First-principles data

At the DFT (r2SCAN) level, orthorhombic ZrSrO₃(001) surface (Cmcm, no. 63) (O-terminated, with Zr₂O₂ beneath, from the bulk band edges) shows a surface electron affinity of 1.73 eV.

According to DFT (r2SCAN), trigonal K₃NaS₂O₈(0001) surface (P3̄m1, no. 164) (terminated by half a layer of Na, with K beneath, from the bulk band edges) has a surface electron affinity of -1.62 eV.

According to r2SCAN+rVV10, tetragonal TaCuAg₂Te₄(110) surface (P4̄2m, no. 111) (terminated by half a layer of Ag₂Te₂, with CuTaTe₂ beneath, from the bulk band edges) has a surface electron affinity of 3.13 eV.

According to DFT (r2SCAN), the (010) surface of Dy2Cu(SO4)2(TeO3)2 (P-1) (ending in O over O and Te, from the bulk band edges) (remark: 4f levels left out) has a surface electron affinity of 5.17 eV.